Calculated properties

Compound	Symmetry	System	Method	Remark	Result
PtTa5(100) slab	No. 12	4.8 Å thick	SG4	-	theoretical energy band gap 0.0 eV
Zn3Ni2Ca2	No. 12	-	DFT (r2SCAN)	-	phonon energy ħω below which 50% of the resistivity ρ(77 K) arises 13 meV
glassy 58Al2O3–42Sc2O3 (mol%)	-	-	DFT (r2SCAN)	a learned potential made the glass	ε_s 14.011
P21/c Pd7Se2(001) on Cmcm InVO4(011)	-	-	r²SCAN+rVV10 with HSE06 band edges	this method failed a lab check: a barrier's change between two metals on one substrate	Schottky barrier height for electrons 1.40 eV; Schottky barrier height for holes 3.25 eV